DFT results

Crystal, Space group, Method, Result
monoclinic Ga2AlNAs2, "Cm, #8", GGA-PBEsol, cell volume 218.2 Å³; number of atoms in the cell 12; volume per atom 18.18 Å³
monoclinic Ca4Pd4ZnCd, "C2/m, #12", GGA-PBEsol, conventional cell volume 427.4 Å³; number of formula units Z 2
rhombohedral Ge7Si3, "R3m, #160", GFN1-xTB (tight binding), unit-cell volume (hexagonal axes) 708.6 Å³; number of formula units Z 3
zircon-type LuVO4, -, PET-MAD-S 1.6 (machine-learned potential), conventional cell volume (Z = 4) 305.8 Å³
Sc3Pd2Cu, P4/mmm, r²SCAN+D3(BJ), volume of the unit cell (6 atoms) 103.3 Å³; volume per atom 17.22 Å³
cubic AlB3As4, "P-43m, #215", GGA-PBEsol, cell volume 127.2 Å³; number of formula units Z 1; volume per atom 15.89 Å³
thortveitite-type Mg2As2O7, -, GGA-PBEsol, conventional cell volume (Z = 2) 261.4 Å³; volume per atom 11.88 Å³
tetragonal NaLaTi2O6, "P4/mmm, #123", SevenNet-l3i5 (machine-learned potential), cell volume 119.6 Å³; number of formula units Z 1; volume per atom 11.96 Å³
tetragonal NiAl4, "I4/m, #87", GGA-PBE, cell volume (Z = 2) 146.8 Å³
Ac2Ni2O5, Pbam, r²SCAN+U, conventional cell volume 242.5 Å³; number of atoms in the cell 18; volume per atom 13.47 Å³
rhombohedral Bi2Se3, "R-3m, #166", PBEsol+D3, volume of the unit cell (hexagonal axes) 406.1 Å³; number of formula units Z 3; volume per atom 27.08 Å³
rhombohedral KYF4, "R-3m, #166", SevenNet-l3i5 (machine-learned potential), unit cell volume (hexagonal axes) 297.9 Å³; number of formula units Z 3
monoclinic HgZnSe2, "Cm, #8", HSE, unit cell volume 209.9 Å³; number of formula units Z 2; volume per atom 26.24 Å³
rhombohedral LuScP2, "R-3m, #166", GGA-PBEsol, "cell volume (hexagonal axes, 12 atoms) 230.2 Å³"
monoclinic MnCl4, "P2/c, #13", r²SCAN+U+rVV10, unit-cell volume (Z = 2) 228.7 Å³; volume per atom 22.87 Å³
VWB2, Imm2, PET-OMat-S (machine-learned potential), conventional cell volume 85.25 Å³; number of atoms in the cell 8
trigonal BeGa2ThN4, "P3121, #152", r²SCAN, conventional cell volume 282.5 Å³; number of atoms in the cell 24
monoclinic GaPO4, "C2, #5", r²SCAN, unit cell volume (Z = 6) 608.8 Å³
InScO3, P63/mmc, GGA-PBEsol, unit-cell volume (10 atoms) 127.8 Å³
tetragonal CsFeGe2O6, "I41/a, #88", r²SCAN+U, unit-cell volume 2866 Å³; number of atoms in the cell 160; volume per atom 17.91 Å³
cubic TiIr2Al, "Fm-3m, #225", r²SCAN, conventional cell volume 228.6 Å³; number of atoms in the cell 16; volume per atom 14.28 Å³
orthorhombic CsDyZnTe3, "Cmcm, #63", GGA-PBE, unit cell volume (24 atoms) 902.2 Å³; volume per atom 37.59 Å³
monoclinic Mg6In5Ge, "P2/m, #10", r²SCAN, unit cell volume 264.7 Å³; number of atoms in the cell 12; volume per atom 22.06 Å³
tetragonal NbAgGa2, "P4/mmm, #123", vdW-DF3-opt1, cell volume V 64.01 Å³; number of formula units Z 1
monoclinic Hf2Se3, "Cc, #9", r²SCAN, volume of the conventional unit cell (Z = 8) 903.6 Å³
triclinic C9H5N, "P-1, #2", PBEsol+D3, volume of the conventional unit cell (Z = 2) 306.3 Å³; volume per atom 10.21 Å³
orthorhombic Co2V2O7, "Fdd2, #43", r²SCAN+U, cell volume V 1138 Å³; number of atoms in the cell 88; volume per atom 12.93 Å³
hexagonal LiAs, "P63/mmc, #194", PET-OMAD-S (machine-learned potential), volume of the conventional unit cell (4 atoms) 63.76 Å³
Sn, Pm-3m, SevenNet-l3i5 (machine-learned potential), conventional cell volume 29.53 Å³; number of atoms in the cell 1; volume per atom 29.53 Å³
orthorhombic NaCuThS3, "Cmcm, #63", r²SCAN, unit cell volume (24 atoms) 545.0 Å³
CaAlSiN3, Cc, vdW-DF3-opt2, volume of the unit cell 282.0 Å³; number of atoms in the cell 24
orthorhombic Nb2H, "C222, #21", vdW-DF-cx, unit cell volume (Z = 2) 76.82 Å³; volume per atom 12.80 Å³